Computed values

crystal, space group, theory, remark, total magnetic moment [μB per formula unit]
V₂ScYO₆, No. 164, PBEsol, another spin order may be lower, 3.25
ruthenium oxide (RuO₂), No. 87, r2SCAN+rVV10, -, 0.00
Ta₂LaLi₂O₇, No. 139, r²SCAN, -, 0.00
eta-Sn₄Au, No. 68, r²SCAN, -, 0.00
BaIrSnO6, P312, PBEsol, another spin order may be lower, 2.70
B₃As₂P, No. 36, r²SCAN, -, 0.00
V₃O, No. 136, r²SCAN, -, 0.00
Ti₄ON₄, No. 87, r2SCAN+rVV10, -, 0.00
pentlandite-type RhCo₈S₈, -, r²SCAN, -, 0.00
CuDy₂BaO₅, No. 62, r2SCAN+rVV10, in its own antiferromagnetic order; 4f moments left out, 0.00
ZrGaS₃, No. 164, r2SCAN+rVV10, -, 0.00
MnZn2P2, P-3m1, r2SCAN+rVV10, -, 0.00
CrMoW₂N₄, No. 174, BEEF-vdW, another spin order may be lower, 0.91
Sr3Fe2MoO9, C2/m, r2SCAN+U, -, 0.00
C15 Os₂Pr, -, r2SCAN+rVV10, 4f moments left out, 0.00
Na2VCS, P-6m2, RPBE, another spin order may be lower, 1.37